Computed values

compound  symmetry  system  functional  remark  result  observed
hexagonal AgYSi  P6$_{3}$mc, hexagonal  at the lattice parameters of YAgGe  DFT (PBEsol)  -  DOS within ~0.2 eV of E$_{F}$ 0.167 states/eV per atom; free-carrier plasma energy averaged over all directions 1.860 eV; basal-plane Drude plasma energy ħω_p 2.079 eV; c-axis Drude plasma frequency 1.317 eV; (ρλ)_avg over directions 68.03 10⁻¹⁶ Ω m²; basal-plane resistivity scaling figure of merit (ρ$_{0λ}$) 56.48 10⁻¹⁶ Ω m²  -
Cr2Ti7O17  P-1  -  r2SCAN+U  -  electron effective mass m$_{n}$* (density of states) 5.0 mₑ; electron effective density of states (Nc) at 300 K 2.8e+20 cm^-3; energy separation to the next conduction band of the same spin 0.00 eV; effective mass (holes) 28 mₑ; hole density-of-states effective mass 9.6 mₑ; effective density of states in the valence band at 300 K 7.5e+20 cm^-3  -
C40 CrSi2  P6222  -0.5% uniaxial strain along [0001]  GW (G0W0 from PBE)  -  calculated minimum direct band gap 0.681 eV  unstrained CrSi2 (P6222): smallest direct gap 0.67 eV (optical absorption)
orthorhombic Pd$_{5}$LaSb$_{2}$  Immm, orthorhombic  -  r2SCAN meta-GGA  -  mean Bader atomic volume of lanthanum 22.7 Å^3; mean Bader atomic volume of palladium 19.1 Å^3; mean Bader atomic volume of antimony 21.0 Å^3  -
hexagonal InLu$_{2}$  P6$_{3}$/mmc, hexagonal  -  GAM  -  DOS within ~0.2 eV of E$_{F}$ 0.993 states/eV per atom  -
Cd2Re2O7  Fd-3m  -  r2SCAN meta-GGA  -  mean Bader atomic volume of cadmium 14.8 Å^3; mean Bader atomic volume of rhenium 10.1 Å^3; mean Bader atomic volume of oxygen 12.0 Å^3  -
tetragonal Bi$_{2}$Ni$_{4}$Ti$_{3}$Sb$_{2}$  I$\bar{4}$2m, tetragonal  -  r2SCAN meta-GGA  -  phonon free energy at 50 K 34 meV/atom; phonon free energy at 100 K 31 meV/atom; phonon free energy at 200 K 14 meV/atom; phonon free energy at 298 K -14 meV/atom; phonon free energy at 600 K -141 meV/atom; phonon free energy at 1000 K -368 meV/atom  -
Be4CdSSe4  Imm2  -  PET-OMAD-S (machine-learned potential)  -  modulus of rigidity (Hill average) 40.76 GPa; Young's modulus E in the Hill approximation 102.6 GPa; Voigt-Reuss-Hill Poisson ratio ν$_{VRH}$ 0.259; v$_{L}$ (polycrystal) 5.256 km/s; polycrystalline transverse sound velocity 2.997 km/s; θ$_{D}$ from elastic constants 377.2 K  -
hexagonal Sr$_{5}$As$_{3}$O$_{12}$F  P6$_{3}$/m, hexagonal  -  r2SCAN meta-GGA  -  position of the strongest Raman peak 832 cm^-1; % of total integrated Raman intensity in the dominant peak 29; Raman efficiency (strongest line) 77 ×10⁻⁹ per cm per sr; Raman efficiency summed over all modes 270 ×10⁻⁹ per cm per sr; average ion-clamped dielectric constant 2.86  -
orthorhombic CrGaSe$_{3}$  Pnma, orthorhombic  temperature: 300 K  r2SCAN meta-GGA  -  phonon frequency below which 50% of the heat is carried 39 cm^-1; phonon frequency below which 90% of the heat is carried 89 cm^-1  -
orthorhombic Zr$_{3}$C$_{2}$  Fddd, orthorhombic  -  r2SCAN meta-GGA  -  R(450 nm) 37 %; R(550 nm) 42 %; R(633 nm) 46 %; R(650 nm) 46 %  -
tetragonal Sn$_{3}$Rh$_{4}$NiSr$_{2}$  P$\bar{4}$m2, tetragonal  -  r2SCAN meta-GGA  -  density of states at the Fermi energy including spin-orbit interaction 0.54 per eV per atom  -
MgGaAlS4  I-4  -  r2SCAN+rVV10  -  net magnetization 0.0 μB/atom  -
rhombohedral TlNa$_{2}$SbBr$_{6}$  R3, rhombohedral  -  r2SCAN+rVV10  -  occupation n_6s per Tl atom 2.0; VBM-referenced center of mass of the occupied Tl 6s partial DOS -3.78 eV; occupation n_6p per Tl atom 0.8; occupation n_5s per Sb atom 2.0; VBM-referenced center of mass of the occupied Sb 5s partial DOS -7.78 eV; occupation n_5p per Sb atom 2.1  -
CeZn3  Pnma  dilute Fe solute  r2SCAN meta-GGA  it replaces Zn  ΔH$_{sol}$ at saturation 0.82 eV; volume change ΔV -2.7 Å³ per solute atom; solute magnetic moment 2.9 Bohr magnetons  -
P-3m1 Ta2C(10-10) on Pm-3m Ca3BiN(100)  -  -  r2SCAN+rVV10  -  d$_{min}$ (film–substrate) 2.04 angstrom  -